With r2SCAN meta-GGA, we obtain for tetragonal Ca₂Sc₂CBi₂ (space group I4/mmm) a density of states at the Fermi energy of 0.028 per eV per atom.

With r2SCAN meta-GGA, we obtain for hexagonal Re₅B₇ (space group P6₃/mmc) a magnetization M of 0.00 μB per atom.

Calculations on tetragonal Ga₅Mg₂ (space group I4/mmm) with r2SCAN meta-GGA yield a r2SCAN plasma frequency of 4.91 eV, a 300 K resistivity of 8-nm-wide square nanowires calculated with the r²SCAN functional of 32.7 μΩ cm, a ρ_ph(77 K) from Ziman's formula with r2SCAN of 2.82 μΩ cm, a Drude mean free time of electrons at 300 K from the r2SCAN functional of 12.3 fs, a temperature coefficient of the phonon-limited resistivity at 300 K of 0.358 % per K and a resistivity ratio of the least conductive to the most conductive direction at the r2SCAN level of 2.12.

Calculations on tetragonal AlPtO₄ (space group I4₁md) with r2SCAN meta-GGA yield a phonon band centre of 449 1/cm, a θ_D (from mean phonon frequency) of 862 K, a largest phonon DOS gap of 70 1/cm, an E_ZPE of 83.6 meV per atom and a heat capacity per unit mass at constant volume and 298 K of 0.354 J/g·K.

With HSE06 hybrid DFT, we obtain for a (111) slab of cubic SnRb₂Cl₆ (space group Fm3̄m) (RbCl₃-terminated, with Sn beneath, from the bulk band edges) a surface ionization potential (IP) of 7.75 eV.

Calculations on orthorhombic C₁₂H₁₂NaO₁₂Tb (space group C222₁) with r2SCAN+rVV10 yield an average Bader volume of Na of 8.7 Å³, an average Bader volume of Tb of 13.2 Å³, an average Bader volume of H of 4.0 Å³, an average Bader volume of C of 8.4 Å³ and an average Bader volume of O of 16.5 Å³.

Calculations on cubic HgMn₂Li (space group Fm3̄m) with r2SCAN meta-GGA yield an average volume per atom of 16.6 Å3/atom.

Calculations on thortveitite-type Sc2Ge2O7 (space group C2/m) (-1.5% biaxial strain in the (100) plane) with DSH+SOC yield a theoretical direct gap E_g,dir of 8.007 eV.

With optB88-vdW, we obtain for trigonal Zr₂Hf₂CN₃ (space group P3m1) (+3% equibiaxial strain in (0001), other strain components zero) a near-Fermi-level density of states (DOS, window half-width ≈ 0.2 eV) of 0.261 states/eV per atom.

Calculations on monoclinic MgBiS₂Cl (space group C2/m) with r2SCAN meta-GGA yield an electron effective mass m* of 0.48 m_e.

Calculations on monoclinic NiV₂O₁₀P₂ (space group P2₁/c) with r2SCAN+U yield a C11 of 289 GPa, a C12 of 78.0 GPa, a C13 of 69.8 GPa, a C22 of 185 GPa, a C23 of 69.4 GPa and a C33 of 128 GPa.

With r2SCANh, we obtain for monoclinic GaInCdGeN₄ (space group Pc) a magnetization M of 0.00 μB per atom.

Calculations on Ba5Sb3F (space group I4/mcm) with r2SCAN+rVV10 shifted to the HSE06 gap yield a n_⊥c (λ = 589 nm) of 3.39 and a n (E ∥ c, λ = 589 nm) of 3.63.

Calculations on tetragonal RuMo₅Ge₂ (space group P4̄m2) with MACE-MPA-0 (machine-learned potential) yield an elastic constant C44 of 71.03 GPa, a Poisson's ratio (Voigt–Reuss–Hill average) of 0.373, an aggregate compressional wave velocity V_P of 6.177 km/s, a polycrystalline shear wave velocity of 2.778 km/s and an elastic-constant Debye temperature T_D of 377.4 K.

Calculations on Pbca HfO2(010) on Fm-3m Cs2SnCl6(100) with r2SCAN+rVV10 yield a work of separation per unit area of 0.278 J/m², a shortest nearest-neighbour distance across the interface of 2.77 Å and a potential step due to the interface dipole of 2.27 eV.

With r2SCAN meta-GGA, we obtain for orthorhombic Ru₃TiO₈ (space group Immm) (for T = 300 K) (remark: metallic, and in good metals electrons carry most of the heat; the lattice part leaves out scattering by electrons, so may be too high) a phononic part of the thermal conductivity of 18 W m⁻¹ K⁻¹, a monoisotopic lattice thermal conductivity of 18 W m⁻¹ K⁻¹, a κ_lat (grain size 100 nm) of 10 W m⁻¹ K⁻¹, a lattice thermal diffusivity α_L of 6.2 mm²/s, a C_V of 2.90 MJ/(m³ K) and an anharmonic phonon line width in % of frequency (heat-capacity-weighted average) of 1.3.